| crystal | space group | functional | result |
|---|---|---|---|
| MoCu2Cl6 | R3 | rVV10 | volume of the conventional unit cell (hexagonal axes, 27 atoms) 602.8 Å³ |
| rutile MoO2 | P42/mnm | PET-OMat-S (machine-learned potential) | unit cell volume 71.92 Å³; number of atoms in the cell 6 |
| IrSi (iridium monosilicide) | Pm-3m | SCAN | unit cell volume 25.67 Å³; number of atoms in the cell 2; volume per atom 12.83 Å³ |
| Ga4NAsSb2 | P3m1 | PBEsol | unit cell volume (Z = 1) 180.5 Å³ |